* tetragonal Cs$_2$AuGaI$_6$ (P4/mmm): DFT-r2SCAN conventional cell volume (10 atoms) 395.5 Å³
* orthorhombic Nb$_3$Ru$_6$InGa$_2$ (Immm): r2SCAN+SOC unit cell volume 361.0 Å³, number of atoms in the cell 24
* tetragonal Sr$_5$SSe$_4$ (I4/mmm): PET-OMat-S (machine-learned potential) unit-cell volume 612.4 Å³, number of formula units Z 2
* tetragonal Ir$_2$PtNi (I-4m2): DFT-HSE06 volume of the unit cell (Z = 2) 107.4 Å³, volume per atom 13.42 Å³
* monoclinic SiSeS (C2/m): r2SCAN+rVV10 unit cell volume (Z = 4) 315.1 Å³, volume per atom 26.26 Å³
* tetragonal Mn$_2$AsTe (I-42d): DFT-r2SCAN cell volume (16 atoms) 439.4 Å³
* rhombohedral lead tin mercury telluride Pb2SnHgTe4 (R-3m): DFT-PBEsol unit cell volume (hexagonal axes, Z = 3) 749.0 Å³
* trigonal MnRu$_2$O$_6$ (P-31m): r2SCAN+U conventional cell volume 96.66 Å³, number of formula units Z 1
* orthorhombic Fe$_5$AlSi$_4$ (Cmmm): DFT-r2SCAN unit cell volume (20 atoms) 206.6 Å³, volume per atom 10.33 Å³
* trigonal Hf$_2$Zr$_3$N$_4$ (P-3m1): TM conventional cell volume 118.0 Å³, number of atoms in the cell 9
* high quartz (silicon(IV) oxide): DFT-r2SCAN unit-cell volume 122.9 Å³, number of atoms in the cell 9, volume per atom 13.65 Å³
* W18O49 (P2/m): HSE06+D3 volume of the unit cell 865.6 Å³, number of formula units Z 1
* rhombohedral LaY$_4$Al$_2$ (R-3m): DFT-r2SCAN cell volume (hexagonal axes) 597.5 Å³, number of atoms in the cell 21
* monoclinic BaPbLaF$_7$ (Cm): DFT-r2SCAN conventional cell volume (Z = 2) 326.4 Å³, volume per atom 16.32 Å³
* MgInAlTe4 (I-4): DFT-r2SCAN cell volume V (14 atoms) 480.8 Å³
* orthorhombic Li$_2$CdGeS$_4$ (Pmn2$_1$): HSE06+D3 conventional cell volume (Z = 2) 323.2 Å³, volume per atom 20.20 Å³
* NbWHf2O8 (Pm): DFT (LDA) unit cell volume 140.6 Å³, number of formula units Z 1
* rhombohedral SiSn (R3m): GFN1-xTB (tight binding) volume of the conventional unit cell (hexagonal axes) 1153 Å³, number of formula units Z 21
* rhombohedral Tl$_3$Er$_7$In$_6$O$_{24}$ (R-3): DFT-r2SCAN unit cell volume (hexagonal axes, Z = 3) 1678 Å³
* hexagonal Zr$_6$PdSb$_2$ (P-62m): DFT-r2SCAN volume of the unit cell (9 atoms) 197.8 Å³, volume per atom 21.98 Å³
* triclinic Rb$_3$MnRh$_2$Sn$_5$O$_{16}$ (P-1): DFT-r2SCAN cell volume (Z = 1) 458.2 Å³, volume per atom 16.97 Å³
* CuHgSeI (P2/m): HSE06+D3 cell volume (Z = 4) 428.0 Å³
* cubic LiPrPtSn (F-43m): DFT-PBE unit-cell volume 330.7 Å³, number of formula units Z 4
* trigonal LaScH$_2$ClI$_3$ (P3m1): r2SCAN+D3(BJ) volume of the unit cell (Z = 2) 402.0 Å³
* SrLi2SiTe4 (I222): DFT-HSE06 volume of the unit cell (16 atoms) 480.0 Å³
* monoclinic In$_4$Al$_2$N$_3$Sb$_3$ (Cm): PET-OMat-S (machine-learned potential) unit cell volume 556.1 Å³, number of atoms in the cell 24
* tetragonal RaHg$_4$ (I4/mmm): DFT-r2SCAN cell volume (Z = 2) 302.6 Å³
* monoclinic RbCu$_3$S$_2$ (C2/m): BEEF-vdW cell volume V (24 atoms) 474.1 Å³, volume per atom 19.76 Å³
* hexagonal NaGaGe (P6$_3$/mmc): DFT-r2SCAN unit cell volume 140.1 Å³, number of formula units Z 2
* orthorhombic Hf$_2$ZrN (Cmmm): MACE-MPA-0 (machine-learned potential) unit cell volume 141.3 Å³, number of atoms in the cell 8, volume per atom 17.67 Å³
* monoclinic Bi$_2$(SeO$_4$)(TeO$_3$)$_2$ (C2/c): r2SCAN+rVV10 cell volume V 899.4 Å³, number of formula units Z 4
* B2 TiPd: AM05 conventional cell volume (2 atoms) 30.65 Å³